Computed values

At the LDA level, BePbSSe (space group P3m1, no. 156) shows a unit cell volume of 92.24 Å³ and a number of formula units Z of 1.
According to r²SCAN, ScCuSb (space group R3m, no. 160) has a unit cell volume (hexagonal axes, 45 atoms) of 910.8 Å³ and a volume per atom of 20.24 Å³.
At the PET-OMat-S (machine-learned potential) level, CaZnF₄ (space group I4₁/a, no. 88) shows a conventional cell volume (24 atoms) of 321.4 Å³ and a volume per atom of 13.39 Å³.
According to HSE06, scandium disilicide (ScSi₂) (space group Cmcm, no. 63) has a unit cell volume of 199.4 Å³ and a number of atoms in the cell of 12.
At the rigid-ion Morse (force field) level, ZrTiSi₂O₈ (space group P3, no. 143) shows a volume of the conventional unit cell of 240.0 Å³, a number of formula units Z of 1 and a volume per atom of 20.00 Å³.
At the r²SCAN level, Hf2PdIr (space group Fm-3m) shows a volume of the conventional unit cell (Z = 4) of 281.9 Å³.
At the PBEsol level, ZrTaNb2Ge2 (space group P4mm) shows a unit-cell volume (Z = 1) of 104.4 Å³.
According to PBEsol, α-quartz silicon dioxide (space group P3₂21, no. 154) has a unit cell volume (Z = 3) of 115.4 Å³.
At the PBEsol level, CdHg4S2Se3 (space group Cm) shows a cell volume of 548.1 Å³ and a number of formula units Z of 2.
According to PBEsol, Cd₃ZnS₂Se₂ (space group Cmm2, no. 35) has a cell volume V of 398.8 Å³ and a number of atoms in the cell of 16.
According to MACE-MPA-0 (machine-learned potential), Sc2AuAg (space group P4/mmm) has a cell volume (Z = 1) of 80.52 Å³ and a volume per atom of 20.13 Å³.
At the PBE level, Pr₂Ni₂I (space group P6₃/mmc, no. 194) shows a cell volume (Z = 2) of 256.4 Å³ and a volume per atom of 25.64 Å³.